{"compound": "NaYCr₂O₈", "space_group": "I-4m2, No. 119", "method": "DFT-r2SCAN", "V_zz at the Na nucleus [×10²¹ V/m²]": 0.65, "quadrupole asymmetry parameter for sodium": 0.00, "absolute value of eQV_zz/h at the sodium nucleus [MHz]": 1.63, "highest zero-field quadrupole resonance frequency of the Na nuclei [MHz]": 0.815, "V_zz at the Y nucleus [×10²¹ V/m²]": 1.70, "quadrupole asymmetry parameter for yttrium": 0.00}
{"compound": "Rh₂Zn₂Si", "space_group": "P4/mbm, No. 127", "method": "DFT-r2SCAN", "V_zz at the Rh nucleus [×10²¹ V/m²]": 5.48, "quadrupole asymmetry parameter for rhodium": 0.43, "V_zz at the Zn nucleus [×10²¹ V/m²]": -5.05, "quadrupole asymmetry parameter for zinc": 0.98, "absolute value of eQV_zz/h at the zinc nucleus [MHz]": 14.9, "highest zero-field quadrupole resonance frequency of the Zn nuclei [MHz]": 3.95}
{"compound": "Au2SnBi", "space_group": "Pm", "method": "DFT-r2SCAN", "V_zz at the Sn nucleus [×10²¹ V/m²]": -4.03, "quadrupole asymmetry parameter for tin": 0.91, "V_zz at the Bi nucleus [×10²¹ V/m²]": -2.82, "absolute value of eQV_zz/h at the bismuth nucleus [MHz]": 28.8, "highest zero-field quadrupole resonance frequency of the Bi nuclei [MHz]": 4.72}
{"compound": "Cs₄Ag₃NpBr₁₂", "space_group": "Im-3m, No. 229", "method": "r2SCAN+U", "V_zz at the Np nucleus [×10²¹ V/m²]": 0.00}
{"compound": "Ta₃SiC", "space_group": "Cmcm, No. 63", "method": "DFT-r2SCAN", "V_zz at the Si nucleus [×10²¹ V/m²]": 0.69, "quadrupole asymmetry parameter for silicon": 0.55, "V_zz at the C nucleus [×10²¹ V/m²]": -1.18, "quadrupole asymmetry parameter for carbon": 0.54}
{"compound": "WCr₅Ir₆", "space_group": "P2/m, No. 10", "method": "DFT-r2SCAN", "V_zz at the W nucleus [×10²¹ V/m²]": 6.94, "quadrupole asymmetry parameter for tungsten": 0.61}
{"compound": "NiPdCu₄", "space_group": "P4/mmm, No. 123", "method": "DFT-r2SCAN", "V_zz at the Ni nucleus [×10²¹ V/m²]": 0.18, "quadrupole asymmetry parameter for nickel": 0.00, "absolute value of eQV_zz/h at the nickel nucleus [MHz]": 0.719, "highest zero-field quadrupole resonance frequency of the Ni nuclei [MHz]": 0.360, "V_zz at the Pd nucleus [×10²¹ V/m²]": 3.23, "quadrupole asymmetry parameter for palladium": 0.00}
{"compound": "SrPb₂NpO₆", "space_group": "R3, No. 146", "method": "r2SCAN+U", "V_zz at the Sr nucleus [×10²¹ V/m²]": 3.48, "quadrupole asymmetry parameter for strontium": 0.00, "absolute value of eQV_zz/h at the strontium nucleus [MHz]": 25.7, "highest zero-field quadrupole resonance frequency of the Sr nuclei [MHz]": 4.28}